Calculated properties

When InGa2BP4 in No. 115 is calculated with PBEsol, the mean electron mass is 0.30 electron masses.
When SrCaCr2O8 in No. 119 is calculated with WC, the calculated band gap is 2.53 eV.